r2SCAN gives Heusler Co₂NbSn a Co spin moment magnitude (with SOC) of 1.44 μB, a Nb spin moment magnitude (with SOC) of 0.20 μB and a total spin magnetic moment with spin-orbit coupling of 2.99 μB per formula unit. r2SCAN gives hexagonal LaTaGe₃ (space group P6₃/mmc, No. 194) a nearest-neighbour spacing d(Ge–Ge) of 2.55 Å, a minimum tantalum–germanium bond distance d_min of 2.65 Å and a minimum lanthanum–germanium bond distance d_min of 3.21 Å. r2SCAN+U+rVV10 predicts that tetragonal LiTlMnBr₄ (space group I4̄, No. 82) has an EFG Vzz (Mn) of 8.25 ×10²¹ V/m², a quadrupole asymmetry parameter for manganese of 0.00, a magnitude of CQ(Mn) of 65.8 MHz, a highest Mn NQR frequency of 19.8 MHz, an EFG Vzz (Br) of 11.8 ×10²¹ V/m² and a quadrupole asymmetry parameter for bromine of 0.48. SOGGA gives tetragonal ZrSc₇Bi₄ (space group I4̄2m, No. 121) a DOS within ~0.4 eV of EF of 0.879 states/eV per atom. r2SCAN predicts that tetragonal Sc₄CuAl₃ (space group P4/mmm, No. 123) has a formation energy of -0.42 eV atom⁻¹. r2SCAN+U predicts that triclinic Sr₃ZnCoO₆ (space group P1̄, No. 2) has an E_hull of 0.0 meV/atom and a ρ_calc of 5.66 g/cc. r2SCAN predicts that tetragonal Zr₂MnFe (space group P4/mmm, No. 123) has an unscreened Drude plasma frequency ħω_p of 5.69 eV, a minimum unscreened plasma energy over polarizations of 5.55 eV, an energy of the lowest-lying plasmon of 16.61 eV, an absorptance averaged over the solar spectrum in the opaque limit of 42 %, a daylight transmission at 10 nm thickness of 32 % and a bandwidth of hyperbolic dispersion of 0.00 eV. r2SCAN+rVV10 predicts that glassy Se-Ge-Te (25 at.% Ge and 20 at.% Te, balance Se) (remark: a learned potential made the glass) has a ⟨Z*⟩ of Ge of 2.42 e, a ⟨Z*⟩ of Se of -1.19 e and a ⟨Z*⟩ of Te of 0.28 e.